Formula; Space group; Method; Result
ZnMoN2 (zinc molybdenum nitride); R3m; HSE06 hybrid DFT; theoretical minimum direct band gap 2.46 eV
Mg3Au4Zn4 intermetallic; Immm; r2SCAN meta-GGA; "⟨q_Bader⟩(Mg) 1.61 e; ⟨q_Bader⟩(Au) -1.45 e; ⟨q_Bader⟩(Zn) 0.24 e"